Computed values

| compound | space group | functional | remark | result |
|---|---|---|---|---|
| SiC | P-6m2 | LDA | - | unit cell volume (4 atoms) 52.37 Å³; volume per atom 13.09 Å³ |
| Sc2H2O2SeS | Pm | SevenNet-0 (machine-learned potential) | - | volume of the unit cell (8 atoms) 127.0 Å³ |
| NaScO2 | I41/amd | LAK | - | cell volume (Z = 4) 184.0 Å³ |
| Y2Rh3AuHg2 | Pmmm | r2SCAN+rVV10 | - | volume of the unit cell 144.6 Å³; number of formula units Z 1 |
| SbAlP2 | Cm | PBEsol | - | unit cell volume 384.2 Å³; number of formula units Z 4 |
| LiRhSe2 | P-3m1 | optB86b-vdW | - | unit cell volume (Z = 1) 71.32 Å³ |
| Sc2CrReCSi2 | P1 | PBEsol | - | conventional cell volume (Z = 1) 101.9 Å³; volume per atom 14.56 Å³ |
| thortveitite-type In2Si2O7 | - | r2SCAN | - | conventional cell volume 263.8 Å³; number of atoms in the cell 22 |
| Tl4AgInH8 | Cmmm | PBE | - | unit cell volume 537.6 Å³; number of atoms in the cell 28 |
| NaNdFeWO6 | P21 | HSE06 | - | volume of the unit cell (Z = 2) 241.0 Å³ |
| La3HgBr3 | Pm-3m | r2SCAN+rVV10 | - | volume of the unit cell (Z = 1) 236.7 Å³ |
| Li3CrMo2O6 | C2/m | vdW-DF-cx | not the ground state; doubtful | unit-cell volume 214.6 Å³; number of atoms in the cell 24 |